Calculated properties

CrMnK3O8 (No. 160), substitutional Ba impurity at the K site, site 3a at 0 0 0.19, in equilibrium with the phases into which the crystal would decompose by r2SCAN with HSE06 band edges (remark: further charges may be stable; Its formation energy is below zero at every Fermi level, so either the crystal takes up this defect in bulk, or a competing phase that would limit it isn't listed) => E_f(q = +1, EF = E_VBM) -1.28 eV, E_f(q = 0, EF = E_VBM) -0.60 eV
Co(0001) on Al-ended LiAlO2(101) (γ-LiAlO2 structure) by r2SCAN+rVV10 (remark: this method failed a lab check: a work of adhesion's change between two substrates) => W_sep 1.61 J/m^2, Wad (capped at 2γ_metal) 1.61 J/m^2, contact angle 112 deg